Formula & Symmetry & Theory & Result \\
\hline
CaZnAsI & R-3m & r2SCAN+rVV10 & in-plane (ab) hole effective mass 0.48 m_e; m$_h$* (∥ c) 38 m_e \\
Li$_2$PbMg$_3$O$_6$ & C2/m & r2SCAN meta-GGA & hole effective mass at 6° from the a axis 1.8 m_e; b-axis hole effective mass 2.1 m_e; effective mass of holes at 6° to the ab-plane normal 4.6 m_e \\
Na$_2$LiTlF$_6$ & P2$_1$/c & r2SCAN meta-GGA & effective mass of holes at 6° to the ab-plane normal 6.8 m_e; b-axis hole effective mass 13 m_e; hole effective mass at 6° from the a axis 24 m_e \\
C$_{32}$H$_{28}$Cu$_2$N$_4$O$_{12}$ & P-1 & r2SCAN+rVV10 & hole effective mass at 19° from the a axis 10 m_e; hole eff. mass (19° from [1−11]) 36 m_e \\